DFT-r2SCAN predicts that Ca4Ga2Si5 (P2/m) has a Ca-3d N(E<sub>F</sub>) per eV per Ca atom of 0.22, a Ga-4s N(E<sub>F</sub>) per eV per Ga atom of 0.012, a Ga-4p N(E<sub>F</sub>) per eV per Ga atom of 0.19 and a Si-3p N(E<sub>F</sub>) per eV per Si atom of 0.23.
r2SCAN+rVV10 predicts that amorphous Si95Mg5 oxynitride with 51% N (remark: a learned potential made the glass) has a density ρ of 2.787 g/cm3, a Young's modulus E of 158 GPa, an average cation coordination of 4.01, an average bond length d<sub>avg</sub> of 1.718 Å and an E<sub>form</sub> of -1.88 eV/atom.
HSE06+SOC gives holes in C10H24BrN2NaO5 (C2) (remark: The holes are so heavy that they may hop rather than move in bands, which the calculation assumes) an absolute Seebeck coefficient S(T = 900 K) at doping level N = 1e+18 cm⁻³ of 802 uV/K, an absolute Seebeck coefficient S(T = 900 K) at doping level N = 1e+19 cm⁻³ of 604 uV/K, an absolute Seebeck coefficient S(T = 900 K) at doping level N = 1e+20 cm⁻³ of 405 uV/K and an absolute Seebeck coefficient S(T = 900 K) at doping level N = 1e+21 cm⁻³ of 202 uV/K.
r2SCAN+rVV10 gives P4/nmm LaOF(101) on P63/mmc YSF(0001) an interface separation energy of 1.43 J m⁻², a minimum interfacial distance of 2.17 Å and an interface dipole potential step ΔV of -1.53 eV.
r2SCAN+SOC predicts that MgZrN<sub>2</sub> (Pnma) has a Seebeck tensor component S<sub>aa</sub> at 900 K without doping of -395 uV/K and a Seebeck coefficient along b at zero doping and T = 900 K of 295 uV/K.
DFT-r2SCAN gives Y<sub>4</sub>HfN<sub>5</sub> (I4) an Y 4d orbital occupancy per atom of 1.5, an occupied Y 4d band center relative to the Fermi level of -3.78 eV, a Hf 5d orbital occupancy per atom of 2.1, an occupied Hf 5d band center relative to the Fermi level of -4.15 eV, a N 2p orbital occupancy per atom of 4.2 and an occupied N 2p band center relative to the Fermi level of -3.81 eV.
DFT-r2SCAN gives CaPt<sub>2</sub>Al<sub>5</sub> (Immm) an interband part of Im ε(ω) at a photon energy of 3 eV of 13 and an interband part of Im ε(ω) at a photon energy of 5 eV of 6.8.
HSE03 predicts that the (100) facet of ordered Cd<sub>0.8</sub>Zn<sub>0.2</sub>S<sub>0.8</sub>Te<sub>0.2</sub> (Imm2) (t<sub>film</sub> = 8.3 Å) has a CBM depth below vacuum of 3.87 eV.
DFT-r2SCAN predicts that the uranium neptunium plutonium nitride U3Np2PuN6 (#12) has a U-6d N(E<sub>F</sub>) per eV per U atom of 0.17, a U-5f N(E<sub>F</sub>) per eV per U atom of 0.98, a Np-6d N(E<sub>F</sub>) per eV per Np atom of 0.20, a Np-5f N(E<sub>F</sub>) per eV per Np atom of 0.69, a Pu-6d N(E<sub>F</sub>) per eV per Pu atom of 0.22 and a Pu-5f N(E<sub>F</sub>) per eV per Pu atom of 0.99.
r2SCAN+rVV10 gives C<sub>2</sub>H<sub>6</sub>CdO<sub>6</sub> (cadmium formate dihydrate) (P2<sub>1</sub>/c) a Cd 4d orbital occupancy per atom of 10, a centre of gravity of the occupied Cd 4d states with respect to the top of the valence band of -5.63 eV, a H 1s orbital occupancy per atom of 0.5, a centre of gravity of the occupied H 1s states with respect to the top of the valence band of -6.04 eV, a C 2p orbital occupancy per atom of 1.9 and a centre of gravity of the occupied C 2p states with respect to the top of the valence band of -5.73 eV.
DFT-HSE06 predicts that Ba<sub>2</sub>SrAs<sub>2</sub> (P-3m1) has a mean atomic volume of 36.5 Å³ per atom.
r2SCAN+U shifted to the HSE06 gap predicts that CsUO<sub>3</sub> (Pm-3m) has a long-wavelength refractive index of 2.10, a clamped-ion dielectric permittivity ε(∞) of 4.43, an index of refraction at 589 nm of 2.16, an Abbe value of 26, an energy at which direct absorption first reaches 1 per micrometre of 4.60 eV and a computed optical absorption onset relative to E<sub>g</sub> of 0.91 eV.